Computed values

V3Te3I [P3m1] | r2SCAN+D4 | energy barrier for interlayer sliding 1.47 meV Å⁻²
half-Heusler NbIrGe | DFT-r2SCAN | total magnetic moment per atom 0.00 μB/atom
KCuMgS2 [P2/c] | DFT-r2SCAN | calculated band gap Eg 2.78 eV
NaPr2OsO6 [P21/c, #14], calculated at 300 K | DFT-r2SCAN | κph 3.7 W m⁻¹ K⁻¹ | monoisotopic lattice thermal conductivity 3.7 W m⁻¹ K⁻¹ | phonon thermal conductivity for a grain size of 100 nm 2.5 W m⁻¹ K⁻¹ | lattice thermal diffusivity (D_lat) 1.5 mm²/s | constant-volume heat capacity 2.51 MJ/(m³ K) | anharmonic phonon line width in % of frequency (heat-capacity-weighted average) 2.6
Zn2SnGeAs4 [I-4, #82] | DFT-r2SCAN | 3d orbital population per Zn atom (occupied states) 10 | mean energy of the filled zinc 3d states measured from the valence band edge -7.03 eV | 5s orbital population per Sn atom (occupied states) 1.3 | mean energy of the filled tin 5s states measured from the valence band edge -8.10 eV | 5p orbital population per Sn atom (occupied states) 2.2 | 4s orbital population per Ge atom (occupied states) 1.3
I4/mmm WSi2(110) on R-3 ZnTiO3(0001) | r2SCAN+rVV10 | shortest interatomic distance across the interface 2.41 Å | interfacial dipole energy 0.16 eV
La4Ge3 [I-43d, #220], (100) surface, top layer a half-occupied layer of Ge, then 2 La | DFT-r2SCAN | Ge surface-atom displacement along the outward normal, referenced to the slab center -1.50 Å
GeSbTe3 [C2/m] | HSE06+D3 | total magnetic moment per atom 0.00 μB/atom